First-principles data

PPdRh [Pnma, No. 62] was studied in r²SCAN, where its energy above the convex hull equals 0.0 meV atom⁻¹, its crystal binding energy relative to isolated atoms equals 5.01 eV per atom, its total density of states (TDOS) at E_F equals 0.18 per eV per atom, its bare Sommerfeld coefficient equals 1.29 mJ/(mol K²) and its volumetric mass density equals 9.65 g/cm^3.
Within r2SCAN+rVV10, non-crystalline Si21.5Mg13.8Al3.1O61.5 (remark: a learned potential made the glass) is found to have a S_vib(300 K) of 1.78 k_B per atom and a zero-point energy (ZPE) of 94.3 meV atom⁻¹.
Ge2NiSnSr [I4mm, No. 107] was studied in PBEsol+DMFT, where its electronic specific heat coefficient equals 4.985 mJ/(mol K²).
Within r²SCAN, Ba2InO6Os [Fm-3m, No. 225] is found to have a C_v(50 K) of 46 J/(mol K), a C_v(100 K) of 110 J/(mol K), a C_v(200 K) of 177 J/(mol K), a C_v(298 K) of 207 J/(mol K), a C_v(600 K) of 236 J/(mol K) and a C_v(1000 K) of 244 J/(mol K).